DFT results

When Cd3BeTe4 in P-43m is calculated with r2SCAN+rVV10, the shallow-donor binding energy in the hydrogenic effective-mass approximation is 17.3 meV, the effective donor Bohr radius aD is 40.6 Å and the static relative permittivity εr screening a point charge is 10.3.
When CaB12H12 in C2/c is calculated with HSE, the theoretical smallest valence-to-conduction band separation at the same k-point is 6.39 eV and the theoretical SOC-corrected band gap is 6.38 eV.
When Mg4Ag4Ga3 in C2/m is calculated with r²SCAN, the C_abs/V of a small sphere in water (400–700 nm) is 8.9 μm²/μm³ and the C_abs/V of a small sphere in water (700–1350 nm) is 3.4 μm²/μm³.
When the (010) surface plane of monoclinic NiZr2S4 in Cm, no. 8 (3.6 Å thick film) is calculated with HSE, the surface energy is 0.6 J/m².
We ran r²SCAN on CeAgNSe in P4/nmm and found that its mean Bader charge on silver atoms is 0.26 e, its mean Bader charge on cerium atoms is 2.02 e, its mean Bader charge on nitrogen atoms is -1.41 e and its mean Bader charge on selenium atoms is -0.87 e.
We ran r²SCAN on Mn2ZnGa in P4/mmm and found that its density is 7.14 g/cm3, its decomposition energy (negative if stable) is -14 meV/atom, its crystal binding energy relative to isolated atoms is 2.88 eV per atom and its DOS at the Fermi level is 0.40 per eV per atom.
We ran HSE06 + SOC on CB electrons in orthorhombic Ti3GeO8 in C222, no. 21 and found that its thermopower S with 1e+18 carriers/cm³ at 300 K is -562 μV/K, its thermopower S with 1e+19 carriers/cm³ at 300 K is -366 μV/K, its thermopower S with 1e+20 carriers/cm³ at 300 K is -182 μV/K and its thermopower S with 1e+21 carriers/cm³ at 300 K is -44 μV/K.
We ran optPBE-vdW on RuCu in Amm2 and found that its V/N is 13 A^3/atom.
We ran HSE on PtAu2AgIn2 in R3m (at 6 GPa) and found that its V/N is 20 A^3/atom.
We ran r²SCAN on W8Mo in I4/mmm and found that its nearest-neighbour bond length d(W–Mo) is 2.74 Å and its W–W nearest-neighbor distance is 2.74 Å.
When monoclinic SmTlP2Se6 in P21, no. 4 is calculated with r2SCAN+rVV10, the splitting of the top two valence bands is 0.09 eV.
When hexagonal AlPdLa in P-6m2, no. 187 is calculated with PET-OMAD-S (machine-learned potential) (remark: doubtful: it relaxed to a cell whose proportions differ from the given one's by over 8%; without LO-TO splitting), the ω_max(Γ) is 260 cm^-1.
We ran LDA on rhombohedral Se in R-3 (at 4.5 GPa) (remark: doubtful) and found that its directionally averaged hole effective mass (harmonic mean) is 2.471 m₀. In the lab, Se (trigonal, P3121) at ambient pressure shows a hole mass of 1.4 m_e (density-of-states).
When triclinic C6H10N4O4 in P-1, no. 2 is calculated with r2SCAN+rVV10, the number of electrons in occupied 2p states per C atom is 2.4, the occupied C 2p band centre relative to the VBM is -6.31 eV, the number of electrons in occupied 1s states per H atom is 0.6, the occupied H 1s band centre relative to the VBM is -6.24 eV, the number of electrons in occupied 2p states per O atom is 4.5 and the occupied O 2p band centre relative to the VBM is -4.20 eV.
We ran HSE on triclinic Li2Ag4P6O18·2H2O in P-1, no. 2 and found that its theoretical smallest valence-to-conduction band separation at the same k-point is 4.35 eV and its theoretical SOC-corrected band gap is 4.27 eV.
When rhombohedral Sn5SrBa4O15 in R-3m, no. 166 is calculated with r²SCAN, the G is 102 GPa, the Young modulus is 253 GPa, the transverse contraction ratio is 0.24, the density is 7.00 g/cm3, the inverse volume compressibility is 160 GPa and the universal elastic anisotropy index is 0.00.
When triclinic Cs2ThS4H2 in P-1, no. 2 is calculated with r2SCAN+rVV10, the n-type DOS effective mass is 1.4 m₀, the effective density of states for electrons at T = 300 K is 4e+19 cm⁻³, the CB1–CB2 separation is 0.63 eV, the hole effective mass is 1.1 m₀, the density of states effective mass of holes is 3.8 m₀ and the valence band effective density of states Nv at 300 K is 1.8e+20 cm⁻³.
We ran r2SCAN + SOC on orthorhombic Rb2MoO6Se in Pnma, no. 62 and found that its SOC-induced valence-band spin splitting is 0.00 meV, its valence-band spin-splitting constant is 0.00 eV Å, its spin-splitting energy ΔE (CB) is 0.00 meV and its conduction-band spin-splitting constant α is 0.00 eV Å.
We ran r2SCAN + SOC on holes in 2H-ScCuO2 and found that its thermopower S with 1e+18 carriers/cm³ at 900 K is 889 μV/K, its thermopower S with 1e+19 carriers/cm³ at 900 K is 691 μV/K, its thermopower S with 1e+20 carriers/cm³ at 900 K is 492 μV/K and its thermopower S with 1e+21 carriers/cm³ at 900 K is 292 μV/K.
When the Zr–Ba complex (ZrHf–BaHf) in monoclinic HfO2 is calculated with r²SCAN, the binding energy for (Ba_{Hf}–Zr_{Hf})′′ from Ba_{Hf}′′ + Zr_{Hf}^× (positive if bound) is 0.04 eV.
When tetragonal Cr2Ca3O7 in I4/mmm, no. 139 is calculated with r2SCAN+U, the electron band mass is 23.00 m₀.
When melt-quenched amorphous GeO2-PbO-HfO2 (molar ratio 50:37:13) is calculated with r2SCAN with HSE06's shift (remark: a learned potential made the glass), the theoretical optical band gap (Tauc) is 3.92 eV and the refractive index (633 nm) is 1.982.
We ran HSE on orthorhombic CaAlO4B in Cccm, no. 66 and found that its theoretical band gap Eg is 6.3 eV.
We ran HSE on 1:2 ordered perovskite Nb2NiBa3O9 and found that its theoretical band gap Eg is 4.3 eV.
When cubic AlNi2Mg in Fm-3m, no. 225 is calculated with r²SCAN, the DOS at EF is 0.54 per eV per atom.
We ran r²SCAN on tetragonal In2Ca2Sr2N in I41/amd, no. 141 (remark: metallic, and in good metals electrons carry most of the heat) and found that its carrier thermal conductivity at 300 K according to the Wiedemann–Franz law is 13 W/mK, its B/G is 1.31, its speed of longitudinal sound waves is 4.44 km s⁻¹, its transverse wave speed cT is 2.73 km s⁻¹, its mean acoustic wave velocity is 3.01 km s⁻¹, its ΘD is 297 K and its minimal lattice thermal conductivity (k_min) is 0.60 W/mK.
When Sr4Fe3InO12 in Im-3m is calculated with r2SCAN+U, the nearest-neighbour bond length d(Fe–O) is 1.83 Å, the nearest-neighbour bond length d(In–O) is 2.08 Å and the nearest-neighbour bond length d(Sr–O) is 2.76 Å.
We ran LDA on hexagonal NiRhCo4 in P-6m2, no. 187 and found that its theoretical band gap Eg is 0.0 eV.
When a neutral Si vacancy defect (VSi) in orthorhombic MgCaSi in Pnma, no. 62 (Si-rich conditions) is calculated with r²SCAN, the ΔEf without atomic relaxation is 2.66 eV.
When pyrochlore Sn2Gd2O7 is calculated with r²SCAN, the VB1–VB2 splitting in the spin channel of the VBM is 0.00 eV.
We ran r2SCAN+rVV10 on monoclinic NiGeSe3 in C2/m, no. 12 (temp. 600 K) and found that its median velocity of phonons carrying heat along the worst-conducting direction is 0.87 km s⁻¹ and its median phonon lifetime (heat-carrying modes, minimum-κ direction) is 12 ps.
When monoclinic ThPb3Na2Se6 in C2/m, no. 12 is calculated with r2SCAN+rVV10, the nearest-neighbour bond length d(Th–Se) is 2.90 Å, the nearest-neighbour bond length d(Na–Se) is 3.01 Å and the nearest-neighbour bond length d(Pb–Se) is 3.02 Å.